Computed values

formula	space group	theory	drop in electron drift velocity from its peak to its value at twice the peak field [%]	peak electron drift velocity [10⁷ cm/s]	field strength at which the electron drift velocity rises to 90% of its maximum [kV/cm]	electron mobility parallel to the electric field (Monte Carlo) [cm²/(V s)]	field E_peak of maximum electron drift velocity [kV/cm]	mean electron energy ⟨E⟩ (F = 100 kV/cm) [eV]
Cd2SnGeP4	I-4	ensemble Monte Carlo (on r²SCAN's valleys corrected by HSE06)	29	2.09	6.7	4500	9.6	0.612